CsCuOsBr6 (P312) was studied in r²SCAN+rVV10, where its shortest Os–Br bond length equals 2.49 Å, its shortest Cu–Br bond length equals 2.59 Å and its shortest Cs–Br bond length equals 3.55 Å. CaSn2As2 (R-3m) was studied in r²SCAN+rVV10, where its shortest Sn–As bond length equals 2.77 Å and its shortest Ca–As bond length equals 3.01 Å. Al3Mn2Mo4C3 (C2/c) was studied in DFT-r2SCAN, where its shortest Mo–C bond length equals 2.07 Å, its shortest Mn–C bond length equals 2.08 Å and its shortest Mn–Al bond length equals 2.75 Å. C12H16N6O6 (P21/c) was studied in r²SCAN+rVV10, where its shortest C–H bond length equals 1.08 Å, its shortest O–N bond length equals 1.23 Å, its shortest C–N bond length equals 1.32 Å and its shortest C–O bond length equals 1.42 Å. Within DFT-r2SCAN, Ag4BaS3 (Cmcm) is found to have a shortest Ag–S bond length of 2.48 Å and a shortest Ba–S bond length of 3.22 Å. UCe3Rb4Te8 (R-3m) was studied in r²SCAN+rVV10, where its shortest U–Te bond length equals 3.20 Å, its shortest Ce–Te bond length equals 3.21 Å and its shortest Rb–Te bond length equals 3.64 Å. SrCaCuGeSi2 (Fmmm) was studied in DFT-r2SCAN, where its shortest Cu–Si bond length equals 2.30 Å, its shortest Cu–Ge bond length equals 2.35 Å, its shortest Ca–Ge bond length equals 3.25 Å and its shortest Sr–Cu bond length equals 3.26 Å. K3GdCl6 (R-3) was studied in r²SCAN+rVV10, where its shortest Gd–Cl bond length equals 2.67 Å and its shortest K–Cl bond length equals 3.05 Å. CoMnNpP2 (I-4m2) was studied in DFT-r2SCAN, where its shortest Co–P bond length equals 2.20 Å, its shortest Mn–P bond length equals 2.20 Å and its shortest Np–P bond length equals 3.04 Å. Al2Co3Mn (P-3m1) was studied in DFT-r2SCAN, where its shortest Co–Al bond length equals 2.42 Å and its shortest Mn–Co bond length equals 2.45 Å. Within DFT-r2SCAN, IrRhSr6Ba2 (Fm-3m) is found to have a shortest Sr–Ir bond length of 3.00 Å, a shortest Sr–Rh bond length of 3.03 Å and a shortest Ba–Sr bond length of 4.27 Å. Within DFT-r2SCAN, Sn2Zn3La3 (Cmcm) is found to have a first-neighbor distance r(Zn–Zn) of 2.37 Å, a shortest Zn–Sn bond length of 2.66 Å, a shortest La–Zn bond length of 3.19 Å and a shortest La–Sn bond length of 3.33 Å. Within r²SCAN+U, V3PaO6 (R3) is found to have a shortest V–O bond length of 2.06 Å and a shortest Pa–O bond length of 2.17 Å. C16H11BrCl2O2 (P-1) was studied in r²SCAN+rVV10, where its shortest C–H bond length equals 1.08 Å, its shortest C–O bond length equals 1.23 Å, its first-neighbor distance r(C–C) equals 1.35 Å, its shortest C–Cl bond length equals 1.73 Å and its shortest C–Br bond length equals 1.90 Å. Within DFT-r2SCAN, ZnSrAs2O7 (P21/c) is found to have a shortest As–O bond length of 1.66 Å, a shortest Zn–O bond length of 1.97 Å and a shortest Sr–O bond length of 2.53 Å. Sn3Y5Se (P63/mcm) was studied in DFT-r2SCAN, where its shortest Y–Se bond length equals 2.85 Å and its shortest Y–Sn bond length equals 3.16 Å. Within r²SCAN+rVV10, C8H9NO5S (P-1) is found to have a shortest H–O bond length of 0.98 Å, a shortest C–H bond length of 1.08 Å, a shortest C–O bond length of 1.22 Å, a shortest C–N bond length of 1.34 Å, a first-neighbor distance r(C–C) of 1.38 Å and a shortest C–S bond length of 1.75 Å. UY4S7 (Cm) was studied in DFT-r2SCAN, where its shortest Y–S bond length equals 2.68 Å and its shortest U–S bond length equals 2.74 Å. Within DFT-r2SCAN, Os6Eu4O19 (I23) is found to have a shortest Os–O bond length of 1.93 Å and a shortest Eu–O bond length of 2.38 Å. Within DFT-r2SCAN, CaP3 (C2/m) is found to have a first-neighbor distance r(P–P) of 2.18 Å and a shortest Ca–P bond length of 2.94 Å. silver sulphide (Cmcm) was studied in DFT-r2SCAN, where its shortest Ag–S bond length equals 2.42 Å. C11H12N2O9 (P-1) was studied in r²SCAN+rVV10, where its shortest H–O bond length equals 1.02 Å, its shortest C–H bond length equals 1.08 Å, its shortest O–N bond length equals 1.23 Å, its shortest C–O bond length equals 1.24 Å and its first-neighbor distance r(C–C) equals 1.38 Å. Within DFT-r2SCAN, Ca2AuZn3 (Cm) is found to have a first-neighbor distance r(Zn–Zn) of 2.59 Å, a shortest Au–Zn bond length of 2.65 Å, a shortest Ca–Au bond length of 3.08 Å and a shortest Ca–Zn bond length of 3.11 Å. Within r²SCAN+rVV10, LiCrP2S6 (C2/c) is found to have a shortest P–S bond length of 2.02 Å, a shortest Cr–S bond length of 2.43 Å and a shortest Li–S bond length of 2.61 Å.